{"compound": "cubic Al2Ru3La5", "space_group": "#199", "method": "r2SCAN meta-GGA", "ħω_p [eV]": 1.99, "root mean square (RMS) electron velocity on the Fermi surface [×10⁵ m/s]": 2.43, "λ × ρ0 [×10⁻¹⁶ Ω m²]": 32.0}
{"compound": "SrGa2Bi", "space_group": "P21/m", "method": "r²SCAN+rVV10", "ħω_p [eV]": 3.93, "root mean square (RMS) electron velocity on the Fermi surface [×10⁵ m/s]": 6.16, "λ × ρ0 [×10⁻¹⁶ Ω m²]": 21.2, "lowest free-carrier plasma energy [eV]": 3.11, "maximum plasma frequency [eV]": 4.40, "electrical resistivity times electron mean free path (ρ·λ) for transport along the best axis [×10⁻¹⁶ Ω m²]": 17.7}
{"compound": "Zr2Pt2Ga", "space_group": "C2/c", "method": "r2SCAN meta-GGA", "ħω_p [eV]": 2.65, "root mean square (RMS) electron velocity on the Fermi surface [×10⁵ m/s]": 2.31, "λ × ρ0 [×10⁻¹⁶ Ω m²]": 18.1, "lowest free-carrier plasma energy [eV]": 2.42, "maximum plasma frequency [eV]": 2.82, "electrical resistivity times electron mean free path (ρ·λ) for transport along the best axis [×10⁻¹⁶ Ω m²]": 16.0}
{"compound": "spinel Hf2CuS4", "method": "r2SCAN meta-GGA", "ħω_p [eV]": 3.41, "root mean square (RMS) electron velocity on the Fermi surface [×10⁵ m/s]": 5.02, "λ × ρ0 [×10⁻¹⁶ Ω m²]": 21.7}
{"compound": "orthorhombic AuV3", "space_group": "#65", "method": "r2SCAN meta-GGA", "ħω_p [eV]": 2.67, "root mean square (RMS) electron velocity on the Fermi surface [×10⁵ m/s]": 2.54, "λ × ρ0 [×10⁻¹⁶ Ω m²]": 19.8, "lowest free-carrier plasma energy [eV]": 2.52, "maximum plasma frequency [eV]": 2.84, "electrical resistivity times electron mean free path (ρ·λ) for transport along the best axis [×10⁻¹⁶ Ω m²]": 17.6}
{"compound": "tetragonal CuZrSi", "space_group": "#139", "method": "r2SCAN meta-GGA", "ħω_p [eV]": 4.15, "root mean square (RMS) electron velocity on the Fermi surface [×10⁵ m/s]": 5.75, "λ × ρ0 [×10⁻¹⁶ Ω m²]": 16.9, "lowest free-carrier plasma energy [eV]": 3.96, "maximum plasma frequency [eV]": 4.25, "electrical resistivity times electron mean free path (ρ·λ) for transport along the best axis [×10⁻¹⁶ Ω m²]": 16.2}
{"compound": "orthorhombic Rh2NiCoLa8", "space_group": "#65", "method": "r2SCAN meta-GGA", "ħω_p [eV]": 2.62, "root mean square (RMS) electron velocity on the Fermi surface [×10⁵ m/s]": 3.24, "λ × ρ0 [×10⁻¹⁶ Ω m²]": 24.7, "lowest free-carrier plasma energy [eV]": 2.29, "maximum plasma frequency [eV]": 2.96, "electrical resistivity times electron mean free path (ρ·λ) for transport along the best axis [×10⁻¹⁶ Ω m²]": 20.4}
{"compound": "Hf2Rh3Pt3", "space_group": "Pmmm", "method": "r2SCAN meta-GGA", "ħω_p [eV]": 4.79, "root mean square (RMS) electron velocity on the Fermi surface [×10⁵ m/s]": 4.46, "λ × ρ0 [×10⁻¹⁶ Ω m²]": 10.5, "lowest free-carrier plasma energy [eV]": 4.20, "maximum plasma frequency [eV]": 5.15, "electrical resistivity times electron mean free path (ρ·λ) for transport along the best axis [×10⁻¹⁶ Ω m²]": 9.08}
{"compound": "orthorhombic AlCu14Si", "space_group": "#38", "method": "r2SCAN meta-GGA", "ħω_p [eV]": 6.09, "root mean square (RMS) electron velocity on the Fermi surface [×10⁵ m/s]": 7.38, "λ × ρ0 [×10⁻¹⁶ Ω m²]": 10.6, "lowest free-carrier plasma energy [eV]": 5.79, "maximum plasma frequency [eV]": 6.54, "electrical resistivity times electron mean free path (ρ·λ) for transport along the best axis [×10⁻¹⁶ Ω m²]": 9.94}
{"compound": "orthorhombic AlGaZn2Ca", "space_group": "#44", "method": "r2SCAN meta-GGA", "ħω_p [eV]": 5.93, "root mean square (RMS) electron velocity on the Fermi surface [×10⁵ m/s]": 8.55, "λ × ρ0 [×10⁻¹⁶ Ω m²]": 12.4, "lowest free-carrier plasma energy [eV]": 5.75, "maximum plasma frequency [eV]": 6.06, "electrical resistivity times electron mean free path (ρ·λ) for transport along the best axis [×10⁻¹⁶ Ω m²]": 12.3}
{"compound": "hexagonal MgSc4C2Sb", "space_group": "#187", "method": "r2SCAN meta-GGA", "ħω_p [eV]": 3.18, "root mean square (RMS) electron velocity on the Fermi surface [×10⁵ m/s]": 4.64, "λ × ρ0 [×10⁻¹⁶ Ω m²]": 32.2, "lowest free-carrier plasma energy [eV]": 0.66, "maximum plasma frequency [eV]": 3.86, "electrical resistivity times electron mean free path (ρ·λ) for transport along the best axis [×10⁻¹⁶ Ω m²]": 22.2}
{"compound": "Y4GeSb2As", "space_group": "P2/m", "method": "r²SCAN+rVV10", "ħω_p [eV]": 3.26, "root mean square (RMS) electron velocity on the Fermi surface [×10⁵ m/s]": 5.85, "λ × ρ0 [×10⁻¹⁶ Ω m²]": 28.7, "lowest free-carrier plasma energy [eV]": 3.03, "maximum plasma frequency [eV]": 3.37, "electrical resistivity times electron mean free path (ρ·λ) for transport along the best axis [×10⁻¹⁶ Ω m²]": 26.9}
{"compound": "monoclinic Ag8Mg3", "space_group": "#12", "method": "r2SCAN meta-GGA", "ħω_p [eV]": 7.90, "root mean square (RMS) electron velocity on the Fermi surface [×10⁵ m/s]": 12.3, "λ × ρ0 [×10⁻¹⁶ Ω m²]": 9.96, "lowest free-carrier plasma energy [eV]": 7.35, "maximum plasma frequency [eV]": 8.57, "electrical resistivity times electron mean free path (ρ·λ) for transport along the best axis [×10⁻¹⁶ Ω m²]": 8.65}
{"compound": "tetragonal CuPdSrSb2", "space_group": "#129", "method": "r2SCAN meta-GGA", "ħω_p [eV]": 4.02, "root mean square (RMS) electron velocity on the Fermi surface [×10⁵ m/s]": 5.91, "λ × ρ0 [×10⁻¹⁶ Ω m²]": 19.4, "lowest free-carrier plasma energy [eV]": 3.44, "maximum plasma frequency [eV]": 4.29, "electrical resistivity times electron mean free path (ρ·λ) for transport along the best axis [×10⁻¹⁶ Ω m²]": 17.4}
{"compound": "Sr5Mg4Ga", "space_group": "P4/mmm", "method": "r2SCAN meta-GGA", "ħω_p [eV]": 3.83, "root mean square (RMS) electron velocity on the Fermi surface [×10⁵ m/s]": 5.04, "λ × ρ0 [×10⁻¹⁶ Ω m²]": 18.6, "lowest free-carrier plasma energy [eV]": 3.30, "maximum plasma frequency [eV]": 4.08, "electrical resistivity times electron mean free path (ρ·λ) for transport along the best axis [×10⁻¹⁶ Ω m²]": 16.5}
{"compound": "cubic TlDy", "space_group": "#221", "method": "r2SCAN meta-GGA", "ħω_p [eV]": 4.45, "root mean square (RMS) electron velocity on the Fermi surface [×10⁵ m/s]": 5.38, "λ × ρ0 [×10⁻¹⁶ Ω m²]": 18.3}
{"compound": "rhombohedral La2PTe", "space_group": "#166", "method": "r²SCAN+rVV10", "ħω_p [eV]": 3.46, "root mean square (RMS) electron velocity on the Fermi surface [×10⁵ m/s]": 5.55, "λ × ρ0 [×10⁻¹⁶ Ω m²]": 23.6, "lowest free-carrier plasma energy [eV]": 2.76, "maximum plasma frequency [eV]": 3.76, "electrical resistivity times electron mean free path (ρ·λ) for transport along the best axis [×10⁻¹⁶ Ω m²]": 20.2}
{"compound": "Pt4AgZn8", "space_group": "Pmm2", "method": "r2SCAN meta-GGA", "ħω_p [eV]": 5.69, "root mean square (RMS) electron velocity on the Fermi surface [×10⁵ m/s]": 8.83, "λ × ρ0 [×10⁻¹⁶ Ω m²]": 14.1, "lowest free-carrier plasma energy [eV]": 4.45, "maximum plasma frequency [eV]": 7.06, "electrical resistivity times electron mean free path (ρ·λ) for transport along the best axis [×10⁻¹⁶ Ω m²]": 9.57}
{"compound": "hexagonal GaMg2", "space_group": "#190", "method": "r2SCAN meta-GGA", "ħω_p [eV]": 4.10, "root mean square (RMS) electron velocity on the Fermi surface [×10⁵ m/s]": 6.56, "λ × ρ0 [×10⁻¹⁶ Ω m²]": 20.8, "lowest free-carrier plasma energy [eV]": 3.53, "maximum plasma frequency [eV]": 5.05, "electrical resistivity times electron mean free path (ρ·λ) for transport along the best axis [×10⁻¹⁶ Ω m²]": 15.4}
{"compound": "monoclinic Zn5Pd6Fe", "space_group": "#12", "method": "r2SCAN meta-GGA", "ħω_p [eV]": 3.55, "root mean square (RMS) electron velocity on the Fermi surface [×10⁵ m/s]": 5.10, "λ × ρ0 [×10⁻¹⁶ Ω m²]": 22.4, "lowest free-carrier plasma energy [eV]": 2.62, "maximum plasma frequency [eV]": 4.72, "electrical resistivity times electron mean free path (ρ·λ) for transport along the best axis [×10⁻¹⁶ Ω m²]": 13.8}
{"compound": "hexagonal Ni3Mg2Ge", "space_group": "#194", "method": "r2SCAN meta-GGA", "ħω_p [eV]": 3.47, "root mean square (RMS) electron velocity on the Fermi surface [×10⁵ m/s]": 4.05, "λ × ρ0 [×10⁻¹⁶ Ω m²]": 18.2, "lowest free-carrier plasma energy [eV]": 2.87, "maximum plasma frequency [eV]": 4.44, "electrical resistivity times electron mean free path (ρ·λ) for transport along the best axis [×10⁻¹⁶ Ω m²]": 11.5}
{"compound": "VCr2Ge", "space_group": "Ama2", "method": "r2SCAN meta-GGA", "ħω_p [eV]": 2.47, "root mean square (RMS) electron velocity on the Fermi surface [×10⁵ m/s]": 2.38, "λ × ρ0 [×10⁻¹⁶ Ω m²]": 20.4, "lowest free-carrier plasma energy [eV]": 1.95, "maximum plasma frequency [eV]": 3.05, "electrical resistivity times electron mean free path (ρ·λ) for transport along the best axis [×10⁻¹⁶ Ω m²]": 13.6}
{"compound": "orthorhombic In3PdBa", "space_group": "#63", "method": "r2SCAN meta-GGA", "ħω_p [eV]": 3.79, "root mean square (RMS) electron velocity on the Fermi surface [×10⁵ m/s]": 6.39, "λ × ρ0 [×10⁻¹⁶ Ω m²]": 23.7, "lowest free-carrier plasma energy [eV]": 3.35, "maximum plasma frequency [eV]": 4.13, "electrical resistivity times electron mean free path (ρ·λ) for transport along the best axis [×10⁻¹⁶ Ω m²]": 20.2}
{"compound": "orthorhombic Zn8Au3Ba3", "space_group": "#71", "method": "r2SCAN meta-GGA", "ħω_p [eV]": 3.63, "root mean square (RMS) electron velocity on the Fermi surface [×10⁵ m/s]": 5.29, "λ × ρ0 [×10⁻¹⁶ Ω m²]": 22.2, "lowest free-carrier plasma energy [eV]": 2.46, "maximum plasma frequency [eV]": 4.38, "electrical resistivity times electron mean free path (ρ·λ) for transport along the best axis [×10⁻¹⁶ Ω m²]": 16.7}
{"compound": "tetragonal Cu3RuSc4", "space_group": "#123", "method": "r2SCAN meta-GGA", "ħω_p [eV]": 4.82, "root mean square (RMS) electron velocity on the Fermi surface [×10⁵ m/s]": 4.87, "λ × ρ0 [×10⁻¹⁶ Ω m²]": 10.8, "lowest free-carrier plasma energy [eV]": 4.81, "maximum plasma frequency [eV]": 4.83, "electrical resistivity times electron mean free path (ρ·λ) for transport along the best axis [×10⁻¹⁶ Ω m²]": 10.8}
{"compound": "orthorhombic Al9Ag4Sc11", "space_group": "#65", "method": "r2SCAN meta-GGA", "ħω_p [eV]": 2.42, "root mean square (RMS) electron velocity on the Fermi surface [×10⁵ m/s]": 2.75, "λ × ρ0 [×10⁻¹⁶ Ω m²]": 25.7, "lowest free-carrier plasma energy [eV]": 1.77, "maximum plasma frequency [eV]": 3.32, "electrical resistivity times electron mean free path (ρ·λ) for transport along the best axis [×10⁻¹⁶ Ω m²]": 14.9}
{"compound": "orthorhombic Hf5Sc5Ge6", "space_group": "#38", "method": "r2SCAN meta-GGA", "ħω_p [eV]": 1.92, "root mean square (RMS) electron velocity on the Fermi surface [×10⁵ m/s]": 2.74, "λ × ρ0 [×10⁻¹⁶ Ω m²]": 38.2, "lowest free-carrier plasma energy [eV]": 1.81, "maximum plasma frequency [eV]": 2.08, "electrical resistivity times electron mean free path (ρ·λ) for transport along the best axis [×10⁻¹⁶ Ω m²]": 36.3}
{"compound": "SrMg2Pd", "space_group": "Cmcm", "method": "r2SCAN meta-GGA", "ħω_p [eV]": 4.47, "root mean square (RMS) electron velocity on the Fermi surface [×10⁵ m/s]": 5.69, "λ × ρ0 [×10⁻¹⁶ Ω m²]": 16.0, "lowest free-carrier plasma energy [eV]": 3.35, "maximum plasma frequency [eV]": 5.44, "electrical resistivity times electron mean free path (ρ·λ) for transport along the best axis [×10⁻¹⁶ Ω m²]": 11.7}
{"compound": "YMgRh2Si2", "space_group": "P-3m1", "method": "r2SCAN meta-GGA", "ħω_p [eV]": 4.92, "root mean square (RMS) electron velocity on the Fermi surface [×10⁵ m/s]": 6.43, "λ × ρ0 [×10⁻¹⁶ Ω m²]": 13.5, "lowest free-carrier plasma energy [eV]": 3.98, "maximum plasma frequency [eV]": 5.33, "electrical resistivity times electron mean free path (ρ·λ) for transport along the best axis [×10⁻¹⁶ Ω m²]": 11.9}
{"compound": "Rh4Zn2GaSi", "space_group": "P4/mmm", "method": "r2SCAN meta-GGA", "ħω_p [eV]": 4.85, "root mean square (RMS) electron velocity on the Fermi surface [×10⁵ m/s]": 7.96, "λ × ρ0 [×10⁻¹⁶ Ω m²]": 20.7, "lowest free-carrier plasma energy [eV]": 4.82, "maximum plasma frequency [eV]": 4.87, "electrical resistivity times electron mean free path (ρ·λ) for transport along the best axis [×10⁻¹⁶ Ω m²]": 20.4}
{"compound": "cubic Zn2V3N", "space_group": "#213", "method": "r2SCAN meta-GGA", "ħω_p [eV]": 1.41, "root mean square (RMS) electron velocity on the Fermi surface [×10⁵ m/s]": 1.76, "λ × ρ0 [×10⁻¹⁶ Ω m²]": 46.1}
{"compound": "rhombohedral Ga3CuSc4", "space_group": "#166", "method": "r2SCAN meta-GGA", "ħω_p [eV]": 3.16, "root mean square (RMS) electron velocity on the Fermi surface [×10⁵ m/s]": 3.12, "λ × ρ0 [×10⁻¹⁶ Ω m²]": 17.6, "lowest free-carrier plasma energy [eV]": 3.01, "maximum plasma frequency [eV]": 3.23, "electrical resistivity times electron mean free path (ρ·λ) for transport along the best axis [×10⁻¹⁶ Ω m²]": 17.1}